HSE06@PBE gives NaNGeO in R3m a calculated electronic band gap of 1.50 eV.
r²SCAN gives CdB2O4 in C2/c a calculated electronic band gap of 4.03 eV.
r²SCAN predicts that HoMgSiH in P4/nmm (remark: 4f levels left out) has a calculated electronic band gap of 0.00 eV.
GW (G0W0@PBE) predicts that magnesium monoxide (under biaxial strain of +1.2% in the (001) plane) has a calculated electronic band gap of 6.94 eV. In experiments on unstrained MgO (Fm-3m), the band gap is 8.0 eV (probably optical gap).